Calculated properties

Meep, on r2SCAN with the gap of HSE06 run on α-MgAgSb finished: wire-grid PER at 365 nm = 39.6 dB, wire grid polarizer transmission (365 nm) = 66 %
Meep, on r2SCAN+rVV10 with the gap of HSE06 run on Hg2CdSe2S (space group #36) finished: wire-grid PER at 365 nm = 13.9 dB, wire grid polarizer transmission (365 nm) = 75 %